Computed values

At the r²SCAN+rVV10 level, monoclinic TiBr4 shows a conventional cell volume (20 atoms) of 680.0 Å³.

According to rev-vdW-DF2, Ti6BP2 (P-62m) has a conventional cell volume of 124.8 Å³, a number of formula units Z of 1 and a volume per atom of 13.86 Å³.

According to HSE, Sc2PBi (P63/mmc) has a conventional cell volume of 180.3 Å³, a number of formula units Z of 2 and a volume per atom of 22.54 Å³.

At the PET-OMat-S (machine-learned potential) level, AgZnIn2 (Amm2) shows a conventional cell volume (Z = 2) of 175.1 Å³ and a volume per atom of 21.88 Å³.

At the r²SCAN+rVV10 level, RbZnBrCl2 (P2_1/m) shows a conventional cell volume of 305.5 Å³ and a number of atoms in the cell of 10.

According to r²SCAN, Cs2LiAlF6 (P-3m1) has a conventional cell volume (Z = 1) of 165.1 Å³.

At the GGA-PBEsol level, HfTi3O8 (C222) shows a conventional cell volume of 287.0 Å³ and a number of atoms in the cell of 24.

According to r²SCAN, KCu3O2 (C2/c) has a conventional cell volume of 482.6 Å³ and a number of atoms in the cell of 24.

At the r²SCAN level, SrSi2S5 (Fd-3m) shows a conventional cell volume of 3063 Å³ and a number of atoms in the cell of 128.

At the r²SCAN level, MgCd2ZnS4 (Pmm2) shows a conventional cell volume of 185.1 Å³, a number of formula units Z of 1 and a volume per atom of 23.14 Å³.

According to rev-vdW-DF2, cubic GeTe has a conventional cell volume (8 atoms) of 216.0 Å³.

According to r²SCAN, Pb4InTe5 (I4/mmm) has a conventional cell volume of 681.6 Å³ and a number of formula units Z of 2.

At the r²SCAN level, La2Pd3PtIn2 (P3m1) shows a conventional cell volume (8 atoms) of 176.6 Å³ and a volume per atom of 22.08 Å³.

According to SevenNet-0 (machine-learned potential), CdTe (P4_2/mnm) has a conventional cell volume of 304.3 Å³ and a number of atoms in the cell of 8.

According to r²SCAN, AgPd7O12 (P2/m) has a conventional cell volume of 225.4 Å³ and a number of formula units Z of 1.

According to r²SCAN, La6RhAg5 (Cmmm) has a conventional cell volume of 643.4 Å³, a number of atoms in the cell of 24 and a volume per atom of 26.81 Å³.

According to r²SCAN, GaZrF5 (P2_1/c) has a conventional cell volume of 400.1 Å³ and a number of atoms in the cell of 28.

At the r²SCAN+rVV10 level, Li2SiAs2 (P212121) shows a conventional cell volume of 379.6 Å³ and a number of formula units Z of 4.

According to DFT-LDA, Ge4SSe3 (Pm) has a conventional cell volume of 168.5 Å³ and a number of formula units Z of 1.

According to r²SCAN, LaAgGa2In (F222) has a conventional cell volume of 437.5 Å³, a number of formula units Z of 4 and a volume per atom of 21.88 Å³.

According to r²SCAN+rVV10, Hg2SO4 (P1) has a conventional cell volume (Z = 1) of 114.4 Å³.

At the r²SCAN+rVV10 level, NaLiHgSe2 (C2/m) shows a conventional cell volume (Z = 4) of 485.2 Å³.

At the GGA-PBEsol level, In2GaTe3 (P-3m1) shows a conventional cell volume (6 atoms) of 165.7 Å³.

At the PET-MAD-S 1.6+D3(BJ) (machine-learned potential) level, marcasite-type RuSb2 shows a conventional cell volume (6 atoms) of 127.1 Å³.